Calculated properties

According to PET-OMat-S (machine-learned potential), B4 Hf5 N4 Sn3 (Cm) has a cell volume V of 472.2 Å³ and a number of atoms in the cell of 32.
According to HSE03, HfMn₄Zn intermetallic (F-43m) (remark: doubtful: a missing or small moment may come from starting with too little spin, or none) has a cell volume V (Z = 4) of 303.9 Å³ and a volume per atom of 12.66 Å³.
According to MACE-MPA-0+D3(BJ) (machine-learned potential), LiBiBr4 (C2/m) has a cell volume V (12 atoms) of 358.3 Å³ and a volume per atom of 29.86 Å³.
At the r²SCAN+rVV10 level, La4GeAs2 (I-42d) shows a cell volume V (28 atoms) of 787.4 Å³ and a volume per atom of 28.12 Å³.
According to RPBE, Ta₇Co₆ intermetallic (R-3m) has a cell volume V (hexagonal axes, Z = 3) of 573.0 Å³ and a volume per atom of 14.69 Å³.
According to DFT-PBEsol, ScTiPt2 (P4/mmm) has a cell volume V of 65.42 Å³ and a number of atoms in the cell of 4.
At the DFT-r2SCAN level, Al6 Li1 Nb1 Pd16 Zn8 (Fm-3m) shows a cell volume V (Z = 4) of 1818 Å³ and a volume per atom of 14.20 Å³.
According to DFT-r2SCAN, As2 Fe2 Mg2 Ni2 S2 Sb3 Sr2 Ta3 (I-4m2) has a cell volume V of 716.8 Å³ and a number of atoms in the cell of 36.
At the rVV10 level, BiSb3P4Se4 (P1) shows a cell volume V (12 atoms) of 348.2 Å³.
At the DFT-r2SCAN level, potassium sodium copper chloride (KNaCuCl₃) (Cmcm) shows a cell volume V (Z = 4) of 565.2 Å³.
At the r²SCAN+rVV10 level, beta1-K₂ThF₆ shows a cell volume V of 139.2 Å³ and a number of formula units Z of 1.
According to HSE06+D3, ScOCl (P4/nmm) has a cell volume V (Z = 2) of 92.52 Å³.
At the DFT-r2SCAN level, calcium aluminum silicide (Ca₂Al₃Si₄) (Cmc2₁) shows a cell volume V (36 atoms) of 671.4 Å³.
According to SevenNet-0 (machine-learned potential), MgLaNi₂Bi₂ intermetallic (P-3m1) (remark: doubtful: it relaxed to a cell whose proportions differ from the given one's by over 8%) has a cell volume V (Z = 1) of 136.3 Å³ and a volume per atom of 22.72 Å³.
According to DFT-r2SCAN, SrTe2 (Pa-3) has a cell volume V of 495.1 Å³, a number of formula units Z of 4 and a volume per atom of 41.26 Å³.
At the DFT (LDA) level, Al1 Ga1 N1 P1 (I-4m2) shows a cell volume V of 202.3 Å³ and a number of formula units Z of 4.
According to PET-OMAD-S (machine-learned potential), Ge1 O8 Si3 (Cmmm) has a cell volume V (24 atoms) of 197.7 Å³.
According to SevenNet-0 (machine-learned potential), IrIn2 (Fm-3m) has a cell volume V of 266.3 Å³, a number of atoms in the cell of 12 and a volume per atom of 22.19 Å³.
According to rev-vdW-DF2, lead telluride (Pb₂Te₃) (R-3m) has a cell volume V (hexagonal axes, Z = 3) of 506.9 Å³.
At the DFT-r2SCAN level, Hg3 S4 Se2 Zn3 (P3m1) (remark: doubtful: two programs disagree under PBEsol) shows a cell volume V of 285.2 Å³ and a number of formula units Z of 1.
At the DFT-r2SCAN level, scandium tantalum niobium oxide (Sc₂TaNbO₈) (Immm) shows a cell volume V (24 atoms) of 286.4 Å³.
At the DFT-PBEsol level, Hg3Zn2Te5 (I-4m2) shows a cell volume V of 634.5 Å³ and a number of formula units Z of 2.
According to DFT-r2SCAN, indium phosphide (P4₂/mnm) has a cell volume V of 217.2 Å³, a number of formula units Z of 4 and a volume per atom of 27.15 Å³.
At the BLYP level, TiPtCu intermetallic (P-6m2) shows a cell volume V (3 atoms) of 46.12 Å³.
At the DFT-r2SCAN level, NbAg₈ intermetallic (I4/mmm) shows a cell volume V (18 atoms) of 313.7 Å³.
According to PBE0, diamond cubic silicon (Fd-3m) has a cell volume V (8 atoms) of 160.9 Å³ and a volume per atom of 20.11 Å³.
According to DFT (LDA), MgPtPd₂ intermetallic (P4/mmm) has a cell volume V (4 atoms) of 58.04 Å³ and a volume per atom of 14.51 Å³.
According to B3LYP, KI (Fm-3m) has a cell volume V of 382.3 Å³ and a number of atoms in the cell of 8.
According to DFT-PBEsol, WRu₂Pt intermetallic (Cmcm) has a cell volume V of 226.4 Å³ and a number of atoms in the cell of 16.
According to r²SCANh, Ca7 O32 Rb1 Re1 W7 (P2) has a cell volume V (48 atoms) of 643.2 Å³ and a volume per atom of 13.40 Å³.
At the DFT-r2SCAN level, scandium beryllium carbide (Sc₃BeC₄) (Immm) shows a cell volume V of 175.8 Å³ and a number of formula units Z of 2.
At the r²SCAN+rVV10 level, strontium yttrium telluride (SrY₂Te₄) (P2/m) shows a cell volume V (Z = 1) of 254.5 Å³.